NbHoSr₂O₆ [I4/m, No. 87] by HSE06 (remark: without spin-orbit coupling) => m*_DOS,e (HSE06) 4.84 m₀, electron complexity factor (HSE06) 12.8, me* (HSE06, lightest direction) 0.56 m₀, HSE06 electron effective mass along the heaviest direction 1.26 m₀, smallest HSE06-calculated vertical energy difference between the electron band and the next band near the CB edge 0.00 eV, assured HSE06 conduction-band complexity factor 6
In₂Cd₂O₅ [R3m, No. 160] by HSE06 with spin-orbit coupling where it matters, at 300 K => m*_DOS,e (HSE06) 0.20 m₀
In₃SbSe₆ [P1̄, No. 2] by HSE06 with spin-orbit coupling where it matters, at 300 K => m*_DOS,e (HSE06) 0.94 m₀
Zn₂SrO₃ [Cmc2₁, No. 36] by HSE06 with spin-orbit coupling where it matters, at 300 K => m*_DOS,e (HSE06) 0.33 m₀